LaZnAl2Si (I4mm), neutral Si-on-Zn antisite, 25-atom cell, from the pure elements by DFT-PBEsol -> formation energy 0.07 eV
Al$_{2}$CuNiIr$_{2}$Ti$_{2}$ (P$\bar{4}$m2), neutral Ni antisite on the Al site (Ni$_\text{Al}$), 32-atom cell, chemical potentials of the pure elements by PET-OMat-S (machine-learned potential) -> formation energy 1.39 eV
Nb$_{5}$ZrN$_{6}$ (R32), neutral Nb antisite on the Zr site (Nb$_\text{Zr}$), 48-atom cell, chemical potentials of the pure elements by MACE-MPA-0 (machine-learned potential) -> formation energy 1.13 eV
Mn$_{2}$NiN$_{2}$ (I4/mmm), neutral vacancy on the N sublattice (V$_\text{N}$), under nitrogen-rich conditions by DFT (r2SCAN) -> formation energy 1.00 eV
Ga$_{2}$Zn$_{3}$Ge$_{3}$N$_{8}$ (P$\bar{4}$), neutral vacancy on the Ge sublattice (V$_\text{Ge}$) (site 2 of 2), 32-atom cell, chemical potentials of the pure elements by TM (remark: doubtful: it includes the strain energy of another functional's geometry) -> formation energy 7.48 eV
IrBa$_{2}$O$_{5}$ (Pnma), neutral vacancy on the Ir sublattice (V$_\text{Ir}$), under iridium-rich conditions by DFT (r2SCAN) -> formation energy 5.94 eV
ScHf2ZrN4 (P2/m), neutral Hf-on-Sc antisite, 32-atom cell, from the pure elements by r2SCAN+SOC (remark: doubtful: it includes the strain energy of another functional's geometry) -> formation energy 0.93 eV
VMoSr$_{4}$O$_{8}$ (Cmmm), neutral vacancy on the Sr sublattice (v$_\text{Sr}$) (site 2 of 2), 28-atom cell, chemical potentials of the pure elements by WC (remark: doubtful: it includes the strain energy of another functional's geometry) -> formation energy 4.32 eV
PdNi2Ge4 (R-3m), neutral Ge vacancy (6-fold site), 28-atom cell, from the pure elements by N12 (remark: doubtful: it includes the strain energy of another functional's geometry) -> formation energy 2.10 eV
ReK$_{3}$C$_{4}$N$_{4}$O$_{2}$ (P$\bar{1}$), neutral vacancy on the O sublattice (V$_\text{O}$), 28-atom cell, chemical potentials of the pure elements by hybrid DFT (HSE06) (remark: doubtful) -> formation energy 3.55 eV
ordered Cd$_{0.2}$Hg$_{0.8}$Te (I$\bar{4}$), neutral Te self-interstitial (Te$_\text{i}$), 30-atom cell, chemical potentials of the pure elements by DFT (r2SCAN) -> formation energy 1.44 eV
Ca2Al2Te2S3 (P-3m1), neutral S vacancy, S-rich by DFT (r2SCAN) -> formation energy 3.37 eV